First-principles data

YRu<sub>2</sub>Ga<sub>2</sub>B (space group No. 123) by r2SCAN meta-GGA => E<sub>hull</sub> 0.0 meV per atom, cohesion energy 5.43 eV atom⁻¹, electronic density of states at the Fermi level N(E<sub>F</sub>) 0.28 per eV per atom, bare electronic specific heat coefficient γ 4.02 mJ/(mol K²), ρ 7.84 g/cm³
RbNp2F8 (space group C2/m) by r2SCAN meta-GGA => E<sub>hull</sub> 0.0 meV per atom, cohesion energy 5.45 eV atom⁻¹, electronic density of states at the Fermi level N(E<sub>F</sub>) 0.77 per eV per atom, bare electronic specific heat coefficient γ 20.0 mJ/(mol K²), ρ 6.80 g/cm³, energy of formation including the spin-orbit interaction -3.925 eV atom⁻¹
FeAl (space group Pm-3m) by PBEsol+DMFT => linear specific heat coefficient γ 11.274 mJ/(mol K²)
Co2Pt2NiAl (space group C2/m), -3% uniaxial strain along [001] by PBEsol+DMFT => linear specific heat coefficient γ 57.114 mJ/(mol K²)
La3MgSn12 (space group P4/mmm) by r2SCAN meta-GGA => E<sub>hull</sub> 56 meV per atom, cohesion energy 3.68 eV atom⁻¹, electronic density of states at the Fermi level N(E<sub>F</sub>) 0.54 per eV per atom, bare electronic specific heat coefficient γ 20.3 mJ/(mol K²), ρ 7.14 g/cm³, energy of formation including the spin-orbit interaction -0.388 eV atom⁻¹
a-Al<sub>2</sub>O<sub>3</sub>–ZrO<sub>2</sub>–SiO<sub>2</sub> (48.1 mol% Al<sub>2</sub>O<sub>3</sub>, 35.6 mol% ZrO<sub>2</sub>, 16.3 mol% SiO<sub>2</sub>) by r2SCAN+rVV10 (remark: a learned potential made the glass) => phonon entropy S<sub>ph</sub> (T = 300 K) 1.78 k_B per atom, phonon zero-point energy 86.5 meV per atom
Os<sub>2</sub>B<sub>3</sub> (space group No. 194) by DFT (PBEsol) => minimum optical phonon frequency ω<sub>min</sub> at the Γ point (imaginary modes negative) 92.82 cm⁻¹, α<sub>V</sub>/3 (300 K) 4.218 ×10⁻⁶ K⁻¹, linear thermal expansivity normal to the c-axis at 300 K 4.837 ×10⁻⁶ K⁻¹, linear expansion coefficient α<sub>∥c</sub> at 300 K 2.979 ×10⁻⁶ K⁻¹, Grüneisen parameter at 300 K 1.534, heat capacity at constant pressure (300 K) 84.50 J/(mol K)
CaRh<sub>2</sub>GaSi (space group No. 107) by r2SCAN meta-GGA => E<sub>hull</sub> 0.0 meV per atom, cohesion energy 5.02 eV atom⁻¹, electronic density of states at the Fermi level N(E<sub>F</sub>) 0.38 per eV per atom, bare electronic specific heat coefficient γ 4.45 mJ/(mol K²), ρ 6.57 g/cm³
(100)-oriented orthorhombic nickel diselenide surface (NiSe2), 4.8 Å film by PBEsol+DMFT => linear specific heat coefficient γ 16.434 mJ/(mol K²)
monoclinic intermetallic Ca4IrBi (space group C2/c, #15) by r2SCAN meta-GGA => E<sub>hull</sub> 36 meV per atom, cohesion energy 3.58 eV atom⁻¹, electronic density of states at the Fermi level N(E<sub>F</sub>) 0.41 per eV per atom, bare electronic specific heat coefficient γ 5.76 mJ/(mol K²), ρ 5.05 g/cm³, energy of formation including the spin-orbit interaction -0.603 eV atom⁻¹
ScYN<sub>2</sub> (space group No. 164) by DFT (PBEsol) => minimum optical phonon frequency ω<sub>min</sub> at the Γ point (imaginary modes negative) 92.69 cm⁻¹, α<sub>V</sub>/3 (300 K) 8.787 ×10⁻⁶ K⁻¹, Grüneisen parameter at 300 K 1.883, heat capacity at constant pressure (300 K) 81.64 J/(mol K), 298.15 K entropy 77.64 J/(mol K)
DySCl (space group No. 14) by r2SCAN meta-GGA => vib. entropy (50 K) 12.0 J/(mol K), vib. entropy (100 K) 35.4 J/(mol K), vib. entropy (200 K) 74.4 J/(mol K), vib. entropy (298 K) 101.4 J/(mol K), vib. entropy (600 K) 151.8 J/(mol K), vib. entropy (1000 K) 189.6 J/(mol K)
FeIr3 (space group Pm-3m) by PBEsol+DMFT => linear specific heat coefficient γ 14.656 mJ/(mol K²)
TiFe<sub>2</sub>Ga (space group No. 225) by PBEsol+DMFT => linear specific heat coefficient γ 23.052 mJ/(mol K²)
Sr<sub>2</sub>Al<sub>3</sub>Sn (space group No. 166) by r2SCAN meta-GGA => E<sub>hull</sub> 100 meV per atom, cohesion energy 3.31 eV atom⁻¹, electronic density of states at the Fermi level N(E<sub>F</sub>) 0.43 per eV per atom, bare electronic specific heat coefficient γ 6.00 mJ/(mol K²), ρ 4.19 g/cm³, energy of formation including the spin-orbit interaction -0.369 eV atom⁻¹
Zr<sub>2</sub>RuPtSb<sub>2</sub> (space group No. 122) by r2SCAN meta-GGA => C<sub>v</sub>(50 K) 40.8 J/(mol K), C<sub>v</sub>(100 K) 97.2 J/(mol K), C<sub>v</sub>(200 K) 133.2 J/(mol K), C<sub>v</sub>(298 K) 141.6 J/(mol K), C<sub>v</sub>(600 K) 147.6 J/(mol K), C<sub>v</sub>(1000 K) 148.8 J/(mol K)